B₂BaGeS₆ (P1) / DFT-r2SCAN / elastic stiffness constant C11 114 GPa / elastic stiffness constant C12 20.6 GPa / elastic stiffness constant C13 29.6 GPa / elastic stiffness constant C22 102 GPa / elastic stiffness constant C23 16.1 GPa / elastic stiffness constant C33 94.4 GPa
C₁₈H₃₂CuN₂O₈P₂ (P1̄) / r2SCAN+rVV10 / elastic stiffness constant C24 -0.4 GPa / elastic stiffness constant C25 -0.7 GPa / elastic stiffness constant C26 -7.7 GPa / elastic stiffness constant C34 6.2 GPa / elastic stiffness constant C35 -26.9 GPa / elastic stiffness constant C36 -4.0 GPa